Compound  Space group  Functional  Distance to the convex hull [meV per atom]  Cohesion energy [eV/atom]  ρ_calc [g/cm^3]  Formation energy with SOC [eV/atom]
Rb2SrPbCl6  #14  r2SCAN+rVV10  35  3.68  3.46  -2.191